Computed values

With r2SCAN+U, we obtain for A-site-ordered perovskite Fe₄Cu₃DyO₁₂ a Dy-site Vzz of 0.00 ×10²¹ V/m², a Cu-site Vzz of -12.9 ×10²¹ V/m², an asymmetry parameter of the electric field gradient at Cu of 0.32, a magnitude of the Cu quadrupole coupling constant of 68.5 MHz, a highest NQR transition frequency for Cu of 34.8 MHz and a Fe-site Vzz of -1.02 ×10²¹ V/m².

Calculations on CaGaGe [Pnma] with r2SCAN meta-GGA yield a Ca-site Vzz of -0.48 ×10²¹ V/m², an asymmetry parameter of the electric field gradient at Ca of 0.96, a magnitude of the Ca quadrupole coupling constant of 0.472 MHz, a highest NQR transition frequency for Ca of 0.091 MHz, a Ga-site Vzz of 3.81 ×10²¹ V/m² and an asymmetry parameter of the electric field gradient at Ga of 0.80.

With r2SCAN meta-GGA, we obtain for AuMg₂Ge [Pmmn] a Mg-site Vzz of -0.12 ×10²¹ V/m², an asymmetry parameter of the electric field gradient at Mg of 0.55, a magnitude of the Mg quadrupole coupling constant of 0.564 MHz, a highest NQR transition frequency for Mg of 0.161 MHz, a Ge-site Vzz of 2.56 ×10²¹ V/m² and an asymmetry parameter of the electric field gradient at Ge of 0.06.

Calculations on AlMg₂NaTe₄ [Pmn2₁] with r2SCAN+rVV10 yield a Na-site Vzz of -0.27 ×10²¹ V/m², an asymmetry parameter of the electric field gradient at Na of 0.88, a magnitude of the Na quadrupole coupling constant of 0.673 MHz, a highest NQR transition frequency for Na of 0.377 MHz, a Mg-site Vzz of 0.34 ×10²¹ V/m² and an asymmetry parameter of the electric field gradient at Mg of 0.45.

Calculations on NbRbTeO₆ [Imma] with r2SCAN meta-GGA yield a Rb-site Vzz of 0.45 ×10²¹ V/m², an asymmetry parameter of the electric field gradient at Rb of 0.76, a magnitude of the Rb quadrupole coupling constant of 1.45 MHz, a highest NQR transition frequency for Rb of 0.793 MHz, a Nb-site Vzz of -8.22 ×10²¹ V/m² and an asymmetry parameter of the electric field gradient at Nb of 0.51.

With r2SCAN meta-GGA, we obtain for Ag₂Pt₁₅La₂ [R-3m] a La-site Vzz of 11.8 ×10²¹ V/m², an asymmetry parameter of the electric field gradient at La of 0.00, a magnitude of the La quadrupole coupling constant of 58.7 MHz, a highest NQR transition frequency for La of 12.6 MHz, an Ag-site Vzz of 8.99 ×10²¹ V/m² and an asymmetry parameter of the electric field gradient at Ag of 0.00.

With r2SCAN+rVV10, we obtain for C₁₆H₁₀ClCuN₅O [P-1] a Cu-site Vzz of 2.42 ×10²¹ V/m², an asymmetry parameter of the electric field gradient at Cu of 0.99, a magnitude of the Cu quadrupole coupling constant of 12.9 MHz, a highest NQR transition frequency for Cu of 7.41 MHz, an O-site Vzz of 12.0 ×10²¹ V/m² and an asymmetry parameter of the electric field gradient at O of 0.58.

Calculations on Mo₄Y₂Si₃C₃ [C2/c] with r2SCAN meta-GGA yield an Y-site Vzz of -2.19 ×10²¹ V/m² and an asymmetry parameter of the electric field gradient at Y of 0.95.